IrV2NbO8 (space group C2/m) by DFT (PBE) => unit-cell volume (24 atoms) 258.2 Å³, volume per atom 10.76 Å³